K₅As₄ (C2/m) was studied in DFT-r2SCAN, where its total magnetic moment per atom equals 0.0 μ_B/atom.

Within DFT-PBE, SnPt₂K₂ (Immm) is found to have a heat of formation of -0.3 eV/atom.

Within DFT-r2SCAN, GdIr3 (R-3m) is found to have a maximum local magnetic moment of 7.06 μB, a volume magnetization μ_0M of 1.14 T, a magnitude of the spin polarisation of the Fermi-level density of states of 4 % and a magnetic energy difference ΔE = E_other − E_FM (lowest-energy other order) of 6 meV per magnetic atom.

Ru₂SrSi₂ (I4/mmm) was studied in DFT-r2SCAN, where its total magnetic moment per atom equals 0.0 μ_B/atom.